We ran r2SCAN meta-GGA on the (001) face of LuThSi₂ (lutetium thorium silicide) [C2/c] (remark: on (001)) and found that its activation barrier Ea for dissociative adsorption of N₂(g) calculated with the r2SCAN functional is 0.00 eV.